Task: estimate the r2SCAN+rVV10 result for trigonal tantalum hemicarbide (0001)/hexagonal terbium(0001).
Answer: work of interfacial separation 3.41 J/m2, minimum atom–atom distance between film and substrate 3.01 Å and contact potential difference 1.69 eV

Task: estimate the DD-RSH-CAM result for orthorhombic AgAlS2 (silver aluminum sulfide) (space group Pna21).
Answer: computed E_gap 4.01 eV
When AgAlS2 (chalcopyrite, I-42d) is measured, the band gap is 3.13 eV.

Q: What does r2SCAN meta-GGA give for Ba2AgAl4Si3 (space group P-4m2)?
A: The L* value is 78, the colour parameter a* is -1, the b* is 0.00 and the chroma (C*ab) is 1.

Q: What does MACE-MPA-0 (machine-learned potential) give for V7Ru (space group I4/mmm)?
A: The Voigt–Reuss–Hill shear modulus is 66.80 GPa, the polycrystalline Young's modulus (Hill) is 181.6 GPa, the single-crystal elastic constant C11 is 300.9 GPa, the single-crystal elastic constant C12 is 198.2 GPa, the single-crystal elastic constant C13 is 150.2 GPa and the single-crystal elastic constant C33 is 337.5 GPa.

Task: estimate the r2SCAN meta-GGA result for hexagonal ScRhIn (space group P-62m).
Answer: Sc 3d orbital occupancy per atom 1.8, centre of gravity of the occupied Sc 3d states with respect to the Fermi energy -1.90 eV, Rh 4d orbital occupancy per atom 8.4, centre of gravity of the occupied Rh 4d states with respect to the Fermi energy -2.31 eV, In 5s orbital occupancy per atom 1.2 and centre of gravity of the occupied In 5s states with respect to the Fermi energy -6.06 eV

Task: estimate the r2SCAN+rVV10 shifted to the HSE06 gap result for rhombohedral Rb4MgCl6 (space group R-3c).
Answer: photon energy hν at the 1 per micron onset of direct absorption 6.29 eV, computed absorption onset relative to the band gap 0.05 eV, photon energy hν at the 10 per micron onset of direct absorption 7.17 eV, absorption coefficient at 589 nm from direct transitions 0.00 per μm and theoretical maximum power conversion efficiency of a 0.5 μm thick solar cell from direct absorption 0.0 %

Q: What does r2SCAN meta-GGA give for PdGaCrO6 (space group P42nm) (at 300 K)?
A: The frequency below which phonons contribute 50% of κL in 100 nm grains is 124 cm^-1 and the frequency below which phonons contribute 90% of κL in 100 nm grains is 248 cm^-1.

Q: What does r2SCAN meta-GGA give for amorphous Si81Ta14Y5 oxide (remark: a learned potential made the glass)?
A: The energy of formation is -2.959 eV/atom.

Q: What does PBEsol+D3(BJ) give for tetragonal CdCaTe2 (space group P4/mmm)?
A: The ΔEf is -0.90 eV/atom.

Task: estimate the r2SCAN+rVV10 result for tetragonal Ba6Hf5S16 (space group I4/mmm).
Answer: shear modulus of elasticity 41.8 GPa, elastic modulus 106 GPa, Poisson ratio 0.27, D_calc 5.42 g cm⁻³, K 76.1 GPa and universal anisotropy index A^U 0.45

Task: estimate the r2SCAN+rVV10 result for monoclinic SnSbTe3 (space group P21/m).
Answer: computed SOC-corrected band gap 0.00 eV

Task: estimate the r2SCAN+rVV10 with HSE06 band edges result for P63/mmc TaS2(0001) on Pnma GeSe(100) (remark: this method failed a lab check: a barrier's change between two metals on one substrate).
Answer: Schottky barrier height for electrons 1.32 eV and Schottky barrier height for holes 0.0154 eV

Task: estimate the r2SCAN meta-GGA result for tin replacing silicon at the interface between TiSi(101) and Si(001) (at a coverage of 1.69 × 10¹⁴ atoms cm⁻²) (remark: an idealized interface; this method failed its lab check).
Answer: electron Schottky barrier height 0.40 eV and hole Schottky barrier height 0.38 eV

Task: estimate the r2SCAN meta-GGA result for BaCu3In2 (space group Cmcm).
Answer: first-neighbor distance r(Cu–Cu) 2.41 Å, Cu–In nearest-neighbor distance 2.65 Å and Ba–Cu nearest-neighbor distance 3.43 Å

Q: What does DFT (PBEsol) give for monoclinic MgH4O2BrCl (space group Cm)?
A: The lowest q = 0 optical phonon frequency ν_opt (minus sign if imaginary) is 52.94 cm^-1, the direction-averaged optical dielectric constant is 2.595 and the direction-averaged n(0) is 1.611.

Task: estimate the r2SCAN+rVV10 with HSE06 band edges result for the nickel monoaluminide (110)/Ca-terminated orthorhombic perovskite-structured calcium zirconate (010) interface.
Answer: Schottky barrier height for electrons 1.58 eV

Task: estimate the r2SCAN+U result for triclinic CuCoP2O7 (space group P1).
Answer: antiferromagnetic ordering temperature 40 K, T_MFA 56 K, TCW -28 K, spin wave (SW) bandwidth WSW 39 meV, maximum spin wave speed c_max 5.1 km s⁻¹ and magnon velocity (minimum) 1.6 km s⁻¹

Q: What does r2SCAN with HSE06's shift give for amorphous Ge41Te33S26 (remark: a learned potential made the glass)?
A: The index of refraction (n) for 1550 nm light is 3.530.

Task: estimate the r2SCAN meta-GGA result for cubic BaLa3Zn4 (space group Im-3m).
Answer: D_calc 6.07 g cm⁻³, energy relative to competing phases 69 meV atom⁻¹, energy of cohesion 2.71 eV/atom and DOS at EF 1.01 per eV per atom

Task: estimate the r2SCAN meta-GGA result for Mg2Rh5AlSi2 (space group P4/mbm).
Answer: L* value 76, colour parameter a* 1, b* 8 and chroma (C*ab) 8

Task: estimate the r2SCAN with spin–orbit coupling result for p-type conduction in hexagonal HoMgIn (space group P-62m) (remark: The undoped crystal's own electrons and holes change the coefficient by 10 μV/K or more up to 10²⁰ per cm³ at 300 K, up to 10²¹ at 600 K and up to 10²¹ at 900 K, and the second set's often at heavier doping and lower temperature too. Those values, of which some even have their sign reversed, hang on the overlap, and on giving electrons and holes the same relaxation time. r2SCAN can close a real gap. In the DFT code and without spin-orbit coupling, HSE06 gives these bands no gap).
Answer: thermoelectric power (TEP) at 600 K with doping of 1e+18 per cubic centimetre -26 uV/K, thermoelectric power (TEP) at 600 K with doping of 1e+19 per cubic centimetre -26 uV/K, thermoelectric power (TEP) at 600 K with doping of 1e+20 per cubic centimetre -25 uV/K and thermoelectric power (TEP) at 600 K with doping of 1e+21 per cubic centimetre 28 uV/K

Task: estimate the DFT (PBEsol) result for the (100) facet of orthorhombic CaAg2GeS4 (space group I222) (10.2 Å slab).
Answer: surface energy per unit area 0.24 J/m2

Task: estimate the r2SCAN+rVV10 result for monoclinic K4Ge(P2S6)2 (space group C2/c).
Answer: convex hull distance ΔE_hull 0.0 meV atom⁻¹, energy of cohesion 3.60 eV/atom and D_calc 2.30 g cm⁻³
In experiments on K4Ge(P2S6)2 (monoclinic), the density is 2.251 g/cm³ (single crystal, calculated from X-ray cell).

Q: What does r2SCAN meta-GGA give for CeU4CN4 (space group R-3m)?
A: The average volume per atom is 15.2 A^3/atom.

Q: What does r2SCAN+rVV10 give for orthorhombic ScAlPo3 (space group Ama2)?
A: The average Bader charge of Sc is 1.63 e, the average Bader charge of Al is 1.75 e and the average Bader charge of Po is -1.13 e.

Task: estimate the r2SCAN and r2SCAN+rVV10 result for rhombohedral GeP2Se6 (space group R3).
Answer: static dielectric constant κ 14.5

Q: What does DFT (PBEsol) give for a neutral vacancy on the Mg sublattice (next to 5 S and 1 Se) in monoclinic Mg4Pb4S7Se (space group C2/m) (32 atoms per supercell)?
A: The computed maximum bandgap in the neighbourhood of the Fermi energy is 0.567 eV and the computed highest occupied to lowest unoccupied eigenvalue gap is 0.000 eV.

Task: estimate the r2SCAN meta-GGA result for tetragonal PtAsO4 (space group I41md).
Answer: Re(ε) at 633 nm 4.7 and imaginary dielectric function ε2(633 nm) 7.1

Task: estimate the HSE06 hybrid DFT result for orthorhombic NbPt2 (space group Immm).
Answer: computed E_gap 0.00 eV

Task: estimate the r2SCAN meta-GGA result for tetragonal Sc2ZrP2 (space group P4/mbm).
Answer: average volume of scandium atoms by Bader partitioning 11.3 Å3, average volume of zirconium atoms by Bader partitioning 19.9 Å3 and average volume of phosphorus atoms by Bader partitioning 24.2 Å3

Q: What does Boltzmann equation in PET-MAD, on a structure that the potential relaxed and DFT didn't give for YTa3O6 (space group P-62m) (temperature: 300)?
A: The MLIP-BTE fraction of phonon thermal conductivity arising from intermode tunneling at 300 K is 0.75 %, the 4-phonon scattering normalised by total scattering for heat-transporting modes at 300 K (phonon Boltzmann equation, MLFF) is 4.1 %, the cutoff MFP giving half of the total lattice thermal conductivity at 300 K by the BTE with a machine-learned force field is 96.9 nm, the κL along a at 300 K (MLIP, BTE) is 45.80 W/mK, the phononic thermal conductivity κph parallel to the crystallographic b axis at 300 K from the BTE with a machine learning potential (MLP) is 45.80 W/mK and the MLIP-based BTE lattice thermal conductivity along c at 300 K is 14.35 W/mK.

Q: What does r2SCAN meta-GGA give for monoclinic Nd3IrO7 (space group Pm)?
A: The total mag. moment w/o 4f contribution is 0.00 μB per formula unit.